crystal & space group & system & method & remark & result \\
\hline
monoclinic Zn2VO3(PO4) & Cm, #8 & hole carriers & HSE06+SOC & - & absolute Seebeck coefficient S(T = 600 K) at doping level N = 1e+18 cm⁻³ 676 uV/K; absolute Seebeck coefficient S(T = 600 K) at doping level N = 1e+19 cm⁻³ 478 uV/K; absolute Seebeck coefficient S(T = 600 K) at doping level N = 1e+20 cm⁻³ 283 uV/K; absolute Seebeck coefficient S(T = 600 K) at doping level N = 1e+21 cm⁻³ 118 uV/K \\
rhombohedral Rb2KAmCl6 & R-3m, #166 & - & r2SCAN+rVV10 & - & me* in the ab plane 26 m₀; electron m* (∥ c) 20 m₀ \\
Sc3TiAl4 & P4/mmm & - & DFT-r2SCAN & - & DOS(EF) 0.34 per eV per atom \\
tetragonal Pt2AuAl & P4/mmm, #123 & - & optPBE-vdW & without LO-TO splitting & highest optical phonon frequency at Γ 186 cm⁻¹ \\
triclinic C16H12O2S & P-1, #2 & - & r2SCAN+rVV10 & - & sulfur electric field gradient (Vzz) -1.15 ×10²¹ V/m²; EFG asymmetry parameter η at the S site 0.19; S quadrupolar coupling magnitude 1.93 MHz; frequency of the uppermost S NQR line 0.969 MHz \\
TlGdSe4 & P4/nbm & - & DFT-HSE06 & - & computed smallest direct gap 2.12 eV; computed band gap with SOC 1.10 eV \\
trigonal CsRhTeO6 & P312, #149 & - & DFT-r2SCAN & - & minimum Te–O interatomic distance 1.95 Å; minimum Rh–O interatomic distance 1.96 Å; minimum Cs–O interatomic distance 3.07 Å \\
rhombohedral Rb2K3InPb8 & R-3m, #166 & - & DFT-r2SCAN & - & E_hull 5 meV atom⁻¹; E_coh 2.38 eV per atom; density 6.25 g/cm3; SOC-corrected formation energy -0.336 eV per atom \\
tetragonal Cu2InGaS4 & I-4, #82 & - & DFT-r2SCAN & without LO-TO splitting & highest optical phonon frequency at Γ 341 cm⁻¹ \\
tetragonal Sr2PtTiO6 & I4/m, #87 & hole carriers & HSE06+SOC & - & maximum PF/τ at room temperature 20 ×10¹⁰ W/(m K² s); maximum PF/τ at 600 K 37 ×10¹⁰ W/(m K² s); maximum PF/τ at 900 K 45 ×10¹⁰ W/(m K² s) \\
tetragonal Mg2Cu2SnGe & P-4m2, #115 & - & DFT-r2SCAN & - & computed VBM–CBM gap 0.00 eV \\
orthorhombic Ba2ThS4 & Pbam, #55 & - & r2SCAN+rVV10 shifted to the HSE06 gap & - & direct optical absorption onset E_onset at 1 μm⁻¹ 3.79 eV; computed offset of the absorption onset above the band gap 0.41 eV; direct optical absorption onset E_onset at 10 μm⁻¹ 4.28 eV; direct optical absorption coefficient α at λ = 589 nm 0.00 per μm; ideal solar cell efficiency η (thickness L = 0.5 μm, direct absorption) 0.5 % \\